formula & space group & case & functional & remark & result \\
\hline
Sr3Ga3N5 & P-1, no. 2 & electrons & r²SCAN with spin–orbit coupling & - & Seebeck coefficient at 600 K (doping 1e+18 per cm³) -398 μV/K; Seebeck coefficient at 600 K (doping 1e+19 per cm³) -208 μV/K; Seebeck coefficient at 600 K (doping 1e+20 per cm³) -69 μV/K \\
Ca3In2Si3O12 & Ia-3d & Ca vacancy & DD-RSH-CAM & further charges may be stable & transition level above valence band (-1/-2) 2.93 eV; transition level below conduction band (-1/-2) 4.60 eV \\
K2SnTe3 & Cmce, no. 64 & - & DFT-r2SCAN & - & electronic permittivity by r2SCAN 6.37 \\
TlCuF2 & P21/m & - & r²SCAN+rVV10 & - & hole mass (at 6° from the normal to the ab plane) 3.4 m_e; hole mass (along b) 3.5 m_e; hole mass (at 6° from a) 41 m_e \\
Nb3Au(110) [Pm-3n] grown on InGaAs2(100) [P-4m2] [zincblende (110)] & - & - & r²SCAN+rVV10 & - & shortest distance across 2.57 Å; interface dipole -0.22 eV \\
K2MnVBr6 & P21/c, no. 14 & - & DFT-HSE06 & - & theoretical band gap 3.43 eV \\
NbSn2S6 & C2/m, no. 12 & In on the Sn site, 1/12 substitution & PBEsol+DMFT & - & largest lasting moment of a d shell in the paramagnet 0.201 μB; largest instantaneous moment of a d shell 1.663 μB \\
SrPdPt2Si2 & P-3m1, no. 164 & - & DFT-r2SCAN & - & mean Bader charge (Sr) 1.45 e; mean Bader charge (Pd) -0.14 e; mean Bader charge (Pt) -1.57 e; mean Bader charge (Si) 0.92 e \\
YAuZn2Ga & I-4m2, no. 119 & - & DFT-PBEsol & - & energy of formation -0.47 eV/atom \\
AsOF & Cc, no. 9 & - & r²SCAN+rVV10 & - & mean phonon frequency (As) 227 cm-1; mean phonon frequency (O) 461 cm-1; mean phonon frequency (F) 265 cm-1 \\
Rb2CoNi2S4 & Fmmm, no. 69 & neutral S self-interstitial, 36-atom supercell, elemental reference states & DFT-PBEsol & - & defect formation energy 0.60 eV \\
Ca5Ga6 & Cmmm, no. 65 & - & DFT-r2SCAN & - & mean Bader basin volume (Ca) 16.0 Å³; mean Bader basin volume (Ga) 33.1 Å³ \\
Tl3SbS3 & R3m, no. 160 & - & r²SCAN+rVV10 & - & volume 27.6 Å³/atom \\
ScIrAl & Pnma, no. 62 & - & DFT-r2SCAN & - & colour CIELAB (L*) 76; colour CIELAB (a*) 1; colour CIELAB (b*) -3; colour CIELAB (C*) 3 \\
Al6N5P & R3, no. 146 & - & DFT-r2SCAN & - & volume 11.7 Å³/atom \\
Rb3CuO2 & P21/c, no. 14 & - & DFT-r2SCAN & - & static permittivity 8.1 \\
C18H32CdN6O6S2 & P-1, no. 2 & - & r²SCAN+rVV10 shifted to the HSE06 gap & - & refractive index at long wavelengths 1.71; electronic permittivity 2.94; refractive index at 589 nm 1.75; birefringence at long wavelengths 0.205; birefringence at 589 nm 0.238; Abbe number 28 \\
SbB3O6 & C2, no. 5 & - & DFT-HSE06 & - & energy of formation -2.21 eV/atom \\
P4/nmm SnO(001) on I41/amd TiO2(112) & - & - & r²SCAN+rVV10 & - & work of separation 0.48 J/m²; shortest distance across 2.84 Å; interface dipole -1.12 eV \\
BaMgIr & P4/nmm & compare: mixture & RPBE against the same mixture relaxed again & - & energy in RPBE above the mixture of its competing phases 49 meV per atom \\
Z phase (CrNbN) & - & - & r²SCAN with spin–orbit coupling & - & orbital moments (spins along c, Nb) -0.007 μB; orbital moments (spins along a, Nb) -0.013 μB \\
K2ThBr2Cl4 & I4/mmm, no. 139 & - & DFT-HSE06 & - & theoretical band gap 5.76 eV \\
La2GeSb & Cmcm, no. 63 & - & r²SCAN+rVV10 & - & field gradient Vzz (Ge) -13.7 ×10²¹ V/m²; field gradient's asymmetry (Ge) 0.25; quadrupole coupling size (Ge) 65.0 MHz; highest NQR line (Ge) 10.8 MHz; field gradient Vzz (Sb) 0.45 ×10²¹ V/m²; field gradient's asymmetry (Sb) 0.13 \\
Au2AgCd & P4/mmm, no. 123 & - & DFT-HSE06 & - & theoretical band gap 0.00 eV \\